Simulation summary

Q: What does r2SCAN+rVV10 shifted to the HSE06 gap give for Ca4BiSbS (I4mm, no. 107)?
A: The refractive index at long wavelengths is 2.96, the electronic permittivity is 8.79, the refractive index at 589 nm is 3.87, the birefringence at long wavelengths is 0.172, the birefringence at 589 nm is 0.536 and the onset of direct absorption at 1 per μm is 1.74 eV.

Task: estimate the r2SCAN+rVV10 shifted to the HSE06 gap result for Na3ZnIn3Cl8 (R-3m).
Answer: refractive index at long wavelengths 1.93, electronic permittivity 3.71, refractive index at 589 nm 2.01, birefringence at long wavelengths 0.040, birefringence at 589 nm 0.018 and Abbe number 14